First-principles data

Compound & Space group & Theory & Remark & Result \\
\hline
Ca3Co3PbSn2 & Imm2, #44 & GGA-PBE & - & conventional cell volume (Z = 4) 778.0 Å³; volume per atom 21.61 Å³ \\
C9H11ClN2O & P-1, #2 & r²SCAN+D3(BJ) & - & conventional cell volume 467.5 Å³; number of formula units Z 2 \\
ordered GaAs0.25P0.75 & Amm2, #38 & r²SCAN & - & conventional cell volume 351.9 Å³; number of atoms in the cell 16 \\
CsCdP & P4/nmm & r²SCAN & - & conventional cell volume (Z = 2) 180.1 Å³; volume per atom 30.01 Å³ \\
CsNaY2Se4 & P-6m2, #187 & GGA-PBEsol & - & conventional cell volume 225.5 Å³; number of atoms in the cell 8 \\
BaSi3P2S4 & C2 & r²SCAN+rVV10 & - & conventional cell volume (Z = 2) 453.8 Å³ \\
AlNbO4 & I41md, #109 & SevenNet-0 (machine-learned potential) & - & conventional cell volume (24 atoms) 256.6 Å³ \\
RbCaAs & P4/nmm, #129 & r²SCAN+rVV10 & - & conventional cell volume 206.3 Å³; number of formula units Z 2 \\
Si5C & Imm2, #44 & PET-OMat-S (machine-learned potential) & - & conventional cell volume 198.0 Å³; number of atoms in the cell 12; volume per atom 16.50 Å³ \\
GaAlAs2 & P3m1, #156 & GFN1-xTB (tight binding) & - & conventional cell volume 273.7 Å³; number of formula units Z 3 \\
Ba5Mn5O14 & Ama2, #40 & r²SCAN+U & - & conventional cell volume (Z = 4) 1321 Å³; volume per atom 13.76 Å³ \\
ordered InAs0.5Sb0.5 & C222, #21 & GGA-PBE & - & conventional cell volume 207.1 Å³; number of atoms in the cell 8; volume per atom 25.88 Å³ \\
Cu4Ag4Ge & I4/mmm, #139 & HSE & - & conventional cell volume 273.3 Å³; number of formula units Z 2 \\
Ni3Pb2 & R-3m, #166 & EAM (force field) & - & conventional cell volume (hexagonal axes, 30 atoms) 558.7 Å³ \\
TiPtAl5 & P4/mmm, #123 & HSEsol & - & conventional cell volume (7 atoms) 112.3 Å³; volume per atom 16.04 Å³ \\
NiAl2ZrN4 & Pm, #6 & r²SCAN & - & conventional cell volume (80 atoms) 856.0 Å³ \\
Sn3PbTe4 & Pm-3m, #221 & PET-OMat-S (machine-learned potential) & - & conventional cell volume (8 atoms) 268.8 Å³; volume per atom 33.59 Å³ \\
half-Heusler ZrPdSn & - & PET-OMat-S (machine-learned potential) & - & conventional cell volume (Z = 4) 260.7 Å³ \\
Co2Sn3S3 & R-3, #148 & r²SCAN & - & conventional cell volume (hexagonal axes) 1808 Å³; number of atoms in the cell 96; volume per atom 18.83 Å³ \\
PdNiSi2 & Pmc21 & PET-OMat-S (machine-learned potential) & - & conventional cell volume 108.4 Å³; number of formula units Z 2 \\
Mg6Zn2N & Fm-3m, #225 & GGA-PBEsol & - & conventional cell volume (36 atoms) 623.3 Å³ \\
CrAs2 & Pnnm, #58 & PET-OMat-S (machine-learned potential) & not the ground state & conventional cell volume (6 atoms) 104.8 Å³ \\
YZr4O9 & P1, #1 & r²SCAN+D3(BJ) & - & conventional cell volume (14 atoms) 169.8 Å³ \\
wurtzite ZnS & P63mc, #186 & GGA-PBE & - & conventional cell volume (Z = 2) 81.04 Å³ \\